Computed values

Ba2 Cu2 La1 O8 Ta1 in P4/mmm, No. 123; DFT (r2SCAN); formation energy from the elements: -2.7 eV per atom
HfPtCuZn in F-43m; DFT (r2SCAN); formation energy from the elements: -0.6 eV per atom
chromium(II) orthosilicate (Cr2SiO4) in Fddd, No. 70; SCAN; formation energy from the elements: -2.4 eV per atom
rhodium germanide (Rh17Ge22) in I-42d, No. 122; DFT (r2SCAN); formation energy from the elements: -0.5 eV per atom
Ag2InGaTe4 in I-42m; DFT (LDA) (remark: doubtful: it includes the strain energy of another functional's geometry); formation energy from the elements: -0.2 eV per atom
barium yttrium titanium oxide (BaY2TiO6) in C2/m, No. 12; DFT (r2SCAN); formation energy from the elements: -3.6 eV per atom
Br1 Pd1 Te1 in C2/m, No. 12; MS2 (remark: doubtful: it includes the strain energy of another functional's geometry); formation energy from the elements: -0.4 eV per atom
europium copper phosphide (EuCu4P3) in P4/mmm, No. 123; DFT (r2SCAN); formation energy from the elements: -0.5 eV per atom
α-calcium tetraborate; r²SCAN+rVV10; formation energy from the elements: -2.8 eV per atom [experiment: formation enthalpy = -3360.3 kJ/mol (single crystal, 298 K)]
As1 Ba5 I5 in C2/m, No. 12; r²SCAN+rVV10; formation energy from the elements: -1.8 eV per atom
barium lead germanide (BaPbGe) in Pnma, No. 62; DFT (r2SCAN); formation energy from the elements: -0.6 eV per atom
YCoGa3Ge in I4mm; DFT (r2SCAN); formation energy from the elements: -0.5 eV per atom
Be4 Cd3 S6 Se1 in R3m, No. 160; DFT (r2SCAN); formation energy from the elements: -0.9 eV per atom
Re-Pt compound RePt3 in R-3m, No. 166; DFT (r2SCAN); formation energy from the elements: -0.1 eV per atom
Hf-Ir-Ga compound Hf2IrGa3 in Cm, No. 8; DFT (r2SCAN); formation energy from the elements: -0.7 eV per atom
W-Co compound WCo7 in P-6m2, No. 187; DFT (r2SCAN); formation energy from the elements: 0.2 eV per atom